Computed values

Task: estimate the HSE06 result for Ga2BP3 in Imm2.
Answer: formation energy -0.36 eV atom⁻¹

Q: What does r2SCAN+rVV10 give for SnAtBr in Pnma?
A: The average volume per atom is 35.5 Å³ per atom.

Task: estimate the r²SCAN result for SnZn2Sr5 in I4/mcm.
Answer: formation energy -0.36 eV atom⁻¹

Q: What does r²SCAN give for Ta2AgO6 in P4/mmm?
A: The shortest Ta–O distance is 1.91 Å and the shortest Ag–O distance is 2.72 Å.

Task: estimate the r2SCAN on a learned potential's paths result for diffusion of interstitial Al in B20 AlPt (path: the easiest).
Answer: E_mig 0.14 eV

Q: What does vdW-DF2 give for ZnMg3O4 in Pmmm (-1.2% (001) biaxial strain)?
A: The elastic strain energy is 3.082 meV atom⁻¹ and the avg. in-plane stress (+ = tension) is -4.036 GPa.

Task: estimate the r2SCAN+rVV10 result for a pair of P_Se and Se_P antisite defects in Sr4P2Se in Fd-3m (charge: 0).
Answer: ΔE for site exchange of a nearby atom pair 0.57 eV

Task: estimate the r2SCAN with HSE06 band edges result for Bi3W on top of SiO2 (remark: a learned potential made the glass; doubtful).
Answer: hole barrier height 5.156 eV

Q: What does r2SCAN+rVV10 give for InN(0001)A covered by Y2C(0001) (remark: this method failed a lab check: work of separation)?
A: The W_sep is 3.59 J m⁻².

Task: estimate the r2SCAN+U result for FePO4 in P-1.
Answer: electron mass 3° off the c-axis 26 mₑ and effective electron mass along a direction 19° from [010] 34 mₑ

Q: What does PBEsol give for ScHf5 in P-62m?
A: The electronic density of states near the Fermi level (within about 0.4 eV) is 0.841 states/eV per atom and the maximum zone-centre phonon frequency ω_max of the modelled cell is 211.6 cm-1.

Q: What does r²SCAN give for AlCr2V3 in P4/mmm?
A: The DOS at the Fermi level is 0.68 per eV per atom.

Task: estimate the r2SCAN+U result for MgMnO5As in P2_12_12_1.
Answer: valence band effective density of states Nv at 300 K 2.7e+19 cm^-3, VB1–VB2 splitting in the spin channel of the VBM 0.19 eV and absolute energy difference between the majority- and minority-spin VBMs 1.25 eV

Task: estimate the r²SCAN result for KYMo2O8 in Pbcn.
Answer: me* (DOS) 3.8 mₑ, conduction-band effective DOS at 300 K 1.9e+20 cm^-3, energy of the next conduction band above the lowest one 0.00 eV, effective mass (holes) 3.8 mₑ, hole DOS effective mass 6.5 mₑ and valence band effective density of states Nv at 300 K 4.1e+20 cm^-3

Q: What does r2SCAN+rVV10 give for Bi6PdBa2 in P-3m1 (remark: metallic, and in good metals electrons carry most of the heat)?
A: The B/G ratio is 5.78, the longitudinal sound velocity vL is 2.49 km s⁻¹, the transverse sound velocity is 0.93 km s⁻¹, the mean acoustic wave velocity is 1.06 km s⁻¹, the Debye temperature (ΘD) is 100 K and the minimum phonon thermal conductivity is 0.24 W/mK.

Q: What does HSE06 give for ScCoO3 perovskite?
A: The calculated VBM–CBM gap is 3.36 eV.